KBa3Bi4O12 (Pmm2) / r2SCAN / magnetic moment: 0.00 μB per formula unit
IrSbP (P21/c) / r2SCAN+rVV10 / magnetic moment: 0.00 μB per formula unit
Nd2Ni2Al (Immm) / PBEsol+SOC (remark: other calculations of this phase find no net moment) / magnetic moment: 6.87 μB per formula unit
MgPdMnO4 (Imma) / PBE+U / magnetic moment: 0.00 μB per formula unit
W3VS7Se (P3m1) / HSE06 (remark: another spin order may be lower) / magnetic moment: 1.00 μB per formula unit
GdF3 (Pnma) / r2SCAN / magnetic moment: 7.0 μB per formula unit
Ag18In8GaAl9O36 (P-3m1) / r2SCANh / magnetic moment: 0.00 μB per formula unit
YInTe3 (R3m) / r2SCAN+rVV10 / magnetic moment: 0.00 μB per formula unit
Rb2Si3O7 (P63/mmc) / r2SCAN / magnetic moment: 0.00 μB per formula unit
MoCr2BiO8 (C2/m) / r2SCAN (remark: another spin order may be lower) / magnetic moment: 4.99 μB per formula unit
MgMn3SeTe3 (C2) / AM05 / magnetic moment: 0.00 μB per formula unit
Si2O3(CN2) (R32) / r2SCAN+rVV10 / magnetic moment: 0.00 μB per formula unit
EuThV2O8 (I-4m2) / r2SCAN / magnetic moment: 7.00 μB per formula unit
Ba4Sr2Mg2MnTiMo2O18 (Immm) / r2SCAN+U / magnetic moment: 0.00 μB per formula unit
CaLaCuS3 (Pmmn) / r2SCAN / magnetic moment: 0.00 μB per formula unit
LiLuO2 (P2/m) / HSE06 / magnetic moment: 0.00 μB per formula unit
Zr2Si3Te (Cmcm) / r2SCAN / magnetic moment: 0.00 μB per formula unit
La5Ge3 (P63/mcm) / revPBE / magnetic moment: 0.00 μB per formula unit
La11CrNi3Ge6 (Cm) / PBE (remark: another spin order may be lower) / magnetic moment: 3.38 μB per formula unit
TiAlCo2 (P4/mmm) / LDA / magnetic moment: 0.43 μB per formula unit
millerite (NiS) (R3m) / BEEF-vdW / magnetic moment: 0.00 μB per formula unit
RbVFeO6 (Imma) / vdW-DF-C09 (remark: another spin order may be lower) / magnetic moment: 2.13 μB per formula unit
LiBaBr3 (Cmcm) / r2SCAN / magnetic moment: 0.00 μB per formula unit
Co2In3 (P-3m1) / PBEsol (remark: another spin order may be lower) / magnetic moment: 0.69 μB per formula unit
Mo2O2BrCl5 (Cm) / r2SCAN+U+rVV10 / magnetic moment: 0.00 μB per formula unit
AgIr3O8 (Immm) / r2SCAN / magnetic moment: 0.00 μB per formula unit
SrTe3O8 (P42/m) / r2SCAN / magnetic moment: 0.00 μB per formula unit
NbOBrF (Imm2) / r2SCAN+rVV10 / magnetic moment: 0.00 μB per formula unit
VWSi2 (P1) / r2SCAN / magnetic moment: 0.00 μB per formula unit
Pb2La2O7 (Fd-3m) / r2SCAN / magnetic moment: 0.00 μB per formula unit
GeBrCl (Pmn21) / optB86b-vdW / magnetic moment: 0.00 μB per formula unit
Mg3MnCr8O16 (Cm) / r2SCAN (remark: another spin order may be lower) / magnetic moment: 5.01 μB per formula unit